Computed values

With DFT-r2SCAN, we obtain for AlIn2Pt2RhZr3 [Amm2, no. 38] a 4d-projected local density of states at the Fermi level per eV per zirconium atom of 0.51, a 4d-projected local density of states at the Fermi level per eV per rhodium atom of 0.32, a 5d-projected local density of states at the Fermi level per eV per platinum atom of 0.15, a 5s-projected local density of states at the Fermi level per eV per indium atom of 0.013, a 5p-projected local density of states at the Fermi level per eV per indium atom of 0.31 and a 3p-projected local density of states at the Fermi level per eV per aluminum atom of 0.27.

Calculations on In4PtIrLa2 [Amm2, no. 38] with DFT-r2SCAN yield a 5d-projected local density of states at the Fermi level per eV per lanthanum atom of 0.88, a 4f-projected local density of states at the Fermi level per eV per lanthanum atom of 0.080, a 5d-projected local density of states at the Fermi level per eV per iridium atom of 0.35, a 5d-projected local density of states at the Fermi level per eV per platinum atom of 0.15, a 5s-projected local density of states at the Fermi level per eV per indium atom of 0.065 and a 5p-projected local density of states at the Fermi level per eV per indium atom of 0.43.

Calculations on Ti4C3P [P63/mmc, no. 194] with DFT-r2SCAN yield a 3d-projected local density of states at the Fermi level per eV per titanium atom of 0.49, a 2p-projected local density of states at the Fermi level per eV per carbon atom of 0.072 and a 3p-projected local density of states at the Fermi level per eV per phosphorus atom of 0.19.

Calculations on InMg2Ca [Pmmn, no. 59] with DFT-r2SCAN yield a 3d-projected local density of states at the Fermi level per eV per calcium atom of 0.47, a 5s-projected local density of states at the Fermi level per eV per indium atom of 0.017 and a 5p-projected local density of states at the Fermi level per eV per indium atom of 0.36.

Calculations on Ti3Se [P42/n, no. 86] with DFT-r2SCAN yield a 3d-projected local density of states at the Fermi level per eV per titanium atom of 0.81 and a 4p-projected local density of states at the Fermi level per eV per selenium atom of 0.034.

With DFT-r2SCAN, we obtain for Eu2Co12P7 [P-6] a 5d-projected local density of states at the Fermi level per eV per europium atom of 0.26, a 4f-projected local density of states at the Fermi level per eV per europium atom of 1.57, a 3d-projected local density of states at the Fermi level per eV per cobalt atom of 0.30 and a 3p-projected local density of states at the Fermi level per eV per phosphorus atom of 0.12.

With DFT-r2SCAN, we obtain for Mo4V3Nb [P4/mmm, no. 123] a 4d-projected local density of states at the Fermi level per eV per niobium atom of 0.33, a 3d-projected local density of states at the Fermi level per eV per vanadium atom of 0.58 and a 4d-projected local density of states at the Fermi level per eV per molybdenum atom of 0.44.

Calculations on BiAuY4Se2 [P2/m, no. 10] with r2SCAN+rVV10 yield a 4d-projected local density of states at the Fermi level per eV per yttrium atom of 0.74, a 5d-projected local density of states at the Fermi level per eV per gold atom of 0.060, a 6s-projected local density of states at the Fermi level per eV per bismuth atom of 0.005, a 6p-projected local density of states at the Fermi level per eV per bismuth atom of 0.12 and a 4p-projected local density of states at the Fermi level per eV per selenium atom of 0.074.

Calculations on Sn3GaIn4Ba2 [P-4m2, no. 115] with DFT-r2SCAN yield a 5d-projected local density of states at the Fermi level per eV per barium atom of 0.23, a 5s-projected local density of states at the Fermi level per eV per indium atom of 0.080, a 5p-projected local density of states at the Fermi level per eV per indium atom of 0.18, a 4s-projected local density of states at the Fermi level per eV per gallium atom of 0.090, a 4p-projected local density of states at the Fermi level per eV per gallium atom of 0.31 and a 5s-projected local density of states at the Fermi level per eV per tin atom of 0.051.

With DFT-r2SCAN, we obtain for Ga3RuNi2Sc3 [P-62m, no. 189] a 3d-projected local density of states at the Fermi level per eV per scandium atom of 0.61, a 3d-projected local density of states at the Fermi level per eV per nickel atom of 0.31, a 4d-projected local density of states at the Fermi level per eV per ruthenium atom of 0.70, a 4s-projected local density of states at the Fermi level per eV per gallium atom of 0.019 and a 4p-projected local density of states at the Fermi level per eV per gallium atom of 0.53.

With DFT-r2SCAN, we obtain for NbZr2Sc3N6 [C2/m, no. 12] a 3d-projected local density of states at the Fermi level per eV per scandium atom of 0.23, a 4d-projected local density of states at the Fermi level per eV per zirconium atom of 0.37, a 4d-projected local density of states at the Fermi level per eV per niobium atom of 1.48 and a 2p-projected local density of states at the Fermi level per eV per nitrogen atom of 0.12.

Calculations on BiFe2Y6 [Immm, no. 71] with DFT-r2SCAN yield a 4d-projected local density of states at the Fermi level per eV per yttrium atom of 0.61, a 3d-projected local density of states at the Fermi level per eV per iron atom of 0.51, a 6s-projected local density of states at the Fermi level per eV per bismuth atom of 0.022 and a 6p-projected local density of states at the Fermi level per eV per bismuth atom of 0.10.

With DFT-r2SCAN, we obtain for In2Cu5Ti [P4/mmm, no. 123] a 3d-projected local density of states at the Fermi level per eV per titanium atom of 1.38, a 3d-projected local density of states at the Fermi level per eV per copper atom of 0.080, a 5s-projected local density of states at the Fermi level per eV per indium atom of 0.026 and a 5p-projected local density of states at the Fermi level per eV per indium atom of 0.21.

Calculations on Mg6PdAg5 [P2/m] with DFT-r2SCAN yield a 4d-projected local density of states at the Fermi level per eV per palladium atom of 0.13 and a 4d-projected local density of states at the Fermi level per eV per silver atom of 0.028.

Calculations on Rh2In3 [P-3m1] with DFT-r2SCAN yield a 4d-projected local density of states at the Fermi level per eV per rhodium atom of 0.78, a 5s-projected local density of states at the Fermi level per eV per indium atom of 0.060 and a 5p-projected local density of states at the Fermi level per eV per indium atom of 0.43.

With DFT-r2SCAN, we obtain for Rh2ScP2 [I4/mmm, no. 139] a 3d-projected local density of states at the Fermi level per eV per scandium atom of 0.42, a 4d-projected local density of states at the Fermi level per eV per rhodium atom of 0.58 and a 3p-projected local density of states at the Fermi level per eV per phosphorus atom of 0.17.

Calculations on ZnNiSc2 [P4/mmm, no. 123] with DFT-r2SCAN yield a 3d-projected local density of states at the Fermi level per eV per scandium atom of 0.75, a 3d-projected local density of states at the Fermi level per eV per nickel atom of 0.43 and a 3d-projected local density of states at the Fermi level per eV per zinc atom of 0.018.

Calculations on Al4PtRhSr2 [Amm2, no. 38] with DFT-r2SCAN yield a 4d-projected local density of states at the Fermi level per eV per strontium atom of 0.45, a 4d-projected local density of states at the Fermi level per eV per rhodium atom of 0.38, a 5d-projected local density of states at the Fermi level per eV per platinum atom of 0.18 and a 3p-projected local density of states at the Fermi level per eV per aluminum atom of 0.41.

With DFT-r2SCAN, we obtain for NbZr2Y3N6 [C2/m, no. 12] a 4d-projected local density of states at the Fermi level per eV per yttrium atom of 0.23, a 4d-projected local density of states at the Fermi level per eV per zirconium atom of 0.37, a 4d-projected local density of states at the Fermi level per eV per niobium atom of 1.60 and a 2p-projected local density of states at the Fermi level per eV per nitrogen atom of 0.12.

Calculations on AlAu4Ca [Cmcm, no. 63] with DFT-r2SCAN yield a 3d-projected local density of states at the Fermi level per eV per calcium atom of 0.24, a 5d-projected local density of states at the Fermi level per eV per gold atom of 0.066 and a 3p-projected local density of states at the Fermi level per eV per aluminum atom of 0.39.

Calculations on GaIn3Ag4Sr2 [P-4m2, no. 115] with DFT-r2SCAN yield a 4d-projected local density of states at the Fermi level per eV per strontium atom of 0.57, a 4d-projected local density of states at the Fermi level per eV per silver atom of 0.066, a 5s-projected local density of states at the Fermi level per eV per indium atom of 0.062, a 5p-projected local density of states at the Fermi level per eV per indium atom of 0.76, a 4s-projected local density of states at the Fermi level per eV per gallium atom of 0.083 and a 4p-projected local density of states at the Fermi level per eV per gallium atom of 0.55.

With DFT-r2SCAN, we obtain for In3Au2CuLa3 [P-62m, no. 189] a 5d-projected local density of states at the Fermi level per eV per lanthanum atom of 0.67, a 4f-projected local density of states at the Fermi level per eV per lanthanum atom of 0.070, a 3d-projected local density of states at the Fermi level per eV per copper atom of 0.060, a 5d-projected local density of states at the Fermi level per eV per gold atom of 0.054, a 5s-projected local density of states at the Fermi level per eV per indium atom of 0.034 and a 5p-projected local density of states at the Fermi level per eV per indium atom of 0.41.

Calculations on La2Pd4CuAl3 [P-4m2] with DFT-r2SCAN yield a 5d-projected local density of states at the Fermi level per eV per lanthanum atom of 0.89, a 4f-projected local density of states at the Fermi level per eV per lanthanum atom of 0.095, a 4d-projected local density of states at the Fermi level per eV per palladium atom of 0.22, a 3d-projected local density of states at the Fermi level per eV per copper atom of 0.11 and a 3p-projected local density of states at the Fermi level per eV per aluminum atom of 0.71.

With DFT-r2SCAN, we obtain for Mg2Pd2Au [Cmc21] a 4d-projected local density of states at the Fermi level per eV per palladium atom of 0.15 and a 5d-projected local density of states at the Fermi level per eV per gold atom of 0.043.